compound & symmetry & theory & mean Bader basin volume (Sr) [Å³] & mean Bader basin volume (Ca) [Å³] & mean Bader basin volume (Au) [Å³] \\
\hline
Sr$_4$CaAu$_5$ & P4/mmm, no. 123 & r2SCAN & 19.4 & 13.9 & 35.2 \\